Simulation summary

cubic Au<sub>3</sub>TaTe<sub>4</sub> (P-43m), temperature: 900, bands: hse06, carriers: electrons, doping: 19; phonons at Γ and the response to a field (r2SCAN+rVV10); ε<sub>static</sub> as supplied to AMSET: 10.6; effective polar-mode energy E<sub>po</sub>: 9 meV
Li5SrMgBi2Sb (R3m); phonons at Γ and the response to a field (r2SCAN+rVV10); ε<sub>static</sub> as supplied to AMSET: 19.8; effective polar-mode energy E<sub>po</sub>: 25 meV
tetragonal zinc cyanamide (I-42d); phonons at Γ and the response to a field (r2SCAN+rVV10); ε<sub>static</sub> as supplied to AMSET: 6.8; effective polar-mode energy E<sub>po</sub>: 43 meV
AuAsSe (Pca21); phonons at Γ and the response to a field (r2SCAN+D4); ε<sub>static</sub> as supplied to AMSET: 17.2; effective polar-mode energy E<sub>po</sub>: 14 meV
Cu3Au3Ta2Se8 (R3m), temperature: 600, bands: hse06, carriers: holes, doping: 19; phonons at Γ and the response to a field (r2SCAN); ε<sub>static</sub> as supplied to AMSET: 7.5; effective polar-mode energy E<sub>po</sub>: 12 meV
trigonal PoSe<sub>2</sub> (P-3m1), temperature: 600, bands: hse06, carriers: electrons, doping: 19; phonons at Γ and the response to a field (r2SCAN+rVV10); ε<sub>static</sub> as supplied to AMSET: 74.9; effective polar-mode energy E<sub>po</sub>: 21 meV
rhombohedral thallium bismuth telluride (R3m), temperature: 300, bands: hse06, carriers: holes, doping: 19; phonons at Γ and the response to a field (r2SCAN+rVV10); ε<sub>static</sub> as supplied to AMSET: 62.8; effective polar-mode energy E<sub>po</sub>: 14 meV
zinc blende beryllium polonide; phonons at Γ and the response to a field (r2SCAN+rVV10); ε<sub>static</sub> as supplied to AMSET: 9.7; effective polar-mode energy E<sub>po</sub>: 58 meV